Crystal & Symmetry & experiment & Theory & Remark & Result \\
\hline
NiPt3Al6 & P-3m1 & - & r2SCAN & - & density 8.68 g/cc; formation energy with respect to competing phases 18 meV/atom; cohesion energy 5.28 eV atom⁻¹; total density of states (TDOS) at E$_F$ 0.16 per eV per atom \\
Ca3CuAg & P21/m & - & r2SCAN & - & density 3.47 g/cc; formation energy with respect to competing phases 13 meV/atom; cohesion energy 2.77 eV atom⁻¹; total density of states (TDOS) at E$_F$ 0.62 per eV per atom \\
Cu$_4$VO$_4$ & P2$_1$/c & - & r2SCAN+U & - & density 5.94 g/cc; formation energy with respect to competing phases 31 meV/atom \\
Bi$_2$In$_2$S & R$\bar{3}$m & - & PBEsol & - & density 8.430 g/cc; mean distance to the closest neighbouring atom 2.918 Å; cell parameter a 3.519 Å; cell length c 37.45 Å; average distance from the Bi site to its 3 nearest neighbors 2.887 Å \\
(HfO$_2$)$_{0.77}$(TiO$_2$)$_{0.23}$ glass & - & - & r2SCAN+rVV10 & a learned potential made the glass & density 8.39 g/cc \\
(SiO$_2$)$_{0.649}$(La$_2$O$_3$)$_{0.182}$(Ta$_2$O$_5$)$_{0.135}$(Al$_2$O$_3$)$_{0.034}$ glass & - & - & a learned potential & - & density 4.601 g/cc; atom density 68.139 atoms/nm³; mean cation coordination number 5.197 \\
Cu2ZnO2 & P21 & - & r2SCAN & - & density 6.14 g/cc; formation energy with respect to competing phases 60 meV/atom; cohesion energy 3.89 eV atom⁻¹; total density of states (TDOS) at E$_F$ 0.02 per eV per atom \\
Fr$_2$Cu$_2$Br$_3$Cl$_3$ & R$\bar{3}$m & - & r2SCAN & - & density 5.694 g/cc; mean distance to the closest neighbouring atom 2.758 Å; cell parameter a 7.227 Å; cell length c 17.78 Å; average distance from the Cu site to its 6 nearest neighbors 2.561 Å \\
Zr$_2$CrNiIr$_2$Al$_2$ & P$\bar{4}$m2 & - & r2SCAN & - & density 9.75 g/cc \\
CsLiSn2 & P1 & - & r2SCAN+rVV10 & - & density 4.51 g/cc; formation energy with respect to competing phases 50 meV/atom; cohesion energy 2.69 eV atom⁻¹ \\
Au$_2$SbI & Pmmn & - & r2SCAN+rVV10 & - & density 9.16 g/cc; formation energy with respect to competing phases 164 meV/atom; cohesion energy 2.94 eV atom⁻¹; total density of states (TDOS) at E$_F$ 0.26 per eV per atom \\
FeCoSb & I4/m & - & r2SCAN & - & density 7.30 g/cc; formation energy with respect to competing phases 327 meV/atom; cohesion energy 3.82 eV atom⁻¹; total density of states (TDOS) at E$_F$ 0.38 per eV per atom \\
(In$_2$O$_3$)$_{0.389}$(SiO$_2$)$_{0.347}$(SnO$_2$)$_{0.153}$(ZnO)$_{0.111}$ glass & - & - & r2SCAN+rVV10 & a learned potential made the glass & density 5.61 g/cc \\
(ZnO)$_{0.477}$(In$_2$O$_3$)$_{0.163}$(SnO$_2$)$_{0.279}$(WO$_3$)$_{0.081}$ glass & - & - & r2SCAN+rVV10 & a learned potential made the glass & density 6.40 g/cc \\
Ag$_2$ZnO$_2$ & Ibam & - & r2SCAN & - & density 5.925 g/cc; mean distance to the closest neighbouring atom 2.015 Å; cell parameter a 5.771 Å; unit cell dimension b 10.73 Å; cell length c 5.666 Å; average distance from the Ag site to its 10 nearest neighbors 2.914 Å \\
MgNb$_2$N$_4$ & P3 & - & r2SCAN & - & density 4.53 g/cc; formation energy with respect to competing phases 67 meV/atom; cohesion energy 5.94 eV atom⁻¹; total density of states (TDOS) at E$_F$ 0.12 per eV per atom \\
La2RhSi & R3m & - & r2SCAN+rVV10 & - & density 5.84 g/cc; formation energy with respect to competing phases 88 meV/atom; cohesion energy 5.52 eV atom⁻¹ \\
In7As5Te3 & Cm & - & r2SCAN+rVV10 & - & density 5.67 g/cc; formation energy with respect to competing phases 7 meV/atom; cohesion energy 3.13 eV atom⁻¹ \\
TaCu & P4/mmm & - & r2SCAN & - & density 13.75 g/cc; mean distance to the closest neighbouring atom 2.746 Å; cell parameter a 2.771 Å; cell length c 3.847 Å; average distance from the Cu site to its 12 nearest neighbors 2.754 Å \\
InTaSe$_2$ & P$\bar{6}$m2 & - & PBEsol & - & density 8.20 g/cc; formation energy with respect to competing phases -1 meV/atom; total density of states (TDOS) at E$_F$ 0.37 per eV per atom \\
C$_5$H$_9$GdN$_2$O$_8$ & C222$_1$ & - & r2SCAN+rVV10 & - & density 2.43 g/cc \\
amorphous Zn71In29 oxide & - & - & r2SCAN+rVV10 & a learned potential made the glass & density 6.10 g/cc \\
Hf$_4$Mo$_2$GaC$_5$ & P6$_3$/mmc & - & r2SCAN & - & density 11.28 g/cc; formation energy with respect to competing phases 21 meV/atom; cohesion energy 7.23 eV atom⁻¹; total density of states (TDOS) at E$_F$ 0.24 per eV per atom \\
rhombohedral barium bismuth oxide & - & BaBiO3 (orthorhombic): density 7.88 g/cm³ & r2SCAN & - & density 7.90 g/cc \\